Simulation summary

Task: estimate the r2SCAN result for BaLa2MgRu (space group P4/mmm).
Answer: field gradient Vzz (Ru) -16.7 ×10²¹ V/m², field gradient's asymmetry (Ru) 0.00, quadrupole coupling size (Ru) 186 MHz and highest NQR line (Ru) 55.8 MHz

Q: What does r2SCAN+rVV10 give for Pb₂GeS₄ (space group P2₁/c)?
A: The field gradient Vzz (Ge) is -1.83 ×10²¹ V/m², the field gradient's asymmetry (Ge) is 0.91, the quadrupole coupling size (Ge) is 8.69 MHz and the highest NQR line (Ge) is 1.35 MHz.